Computed values

## orthorhombic ordered CdS₀.₂Te₀.₈ (space group #44)
N12 results
volume of the conventional unit cell (20 atoms): 648.8 Å³

## cubic NNbTi₃ (space group #221)
DFT-PBEsol results
volume of the conventional unit cell: 70.48 Å³
number of atoms in the cell: 5
volume per atom: 14.10 Å³

## monoclinic Cd₂Hg₂Se₃Te (space group #6)
MACE-MPA-0 (machine-learned potential) results
volume of the conventional unit cell: 257.2 Å³
number of formula units Z: 1
volume per atom: 32.16 Å³

## orthorhombic CoTa (space group #62)
BEEF-vdW results
volume of the conventional unit cell (Z = 4): 115.5 Å³

## Sr2AlSbS5 (space group Cmc21)
DFT (r2SCAN) results
volume of the conventional unit cell: 871.2 Å³
number of atoms in the cell: 36
volume per atom: 24.20 Å³

## zinc-blende GeSi
DFT-PBEsol results
volume of the conventional unit cell: 169.9 Å³
number of formula units Z: 4

## Zn4Se2TeS (space group Fmm2)
Stillinger-Weber (force field) results
volume of the conventional unit cell: 752.8 Å³
number of atoms in the cell: 32

## rhombohedral BC₄Hf₃Sc₂ (space group #160)
MACE-MPA-0 (machine-learned potential) results
volume of the conventional unit cell (hexagonal axes): 394.4 Å³
number of formula units Z: 3

## CuCl3 (space group C2/m)
r2SCAN+D4 results
volume of the conventional unit cell: 349.7 Å³
number of atoms in the cell: 16
volume per atom: 21.85 Å³

## trigonal MnNi₂Pt₉ (space group #164)
MACE-MPA-0 (machine-learned potential) results
volume of the conventional unit cell (Z = 1): 177.8 Å³

## tetragonal ordered GaP₀.₈As₀.₂ (space group #82)
GFN1-xTB (tight binding) results
volume of the conventional unit cell: 455.2 Å³
number of atoms in the cell: 20

## orthorhombic S₂ScTeTm (space group #59)
DFT (r2SCAN) results
volume of the conventional unit cell (Z = 2): 270.1 Å³
volume per atom: 27.01 Å³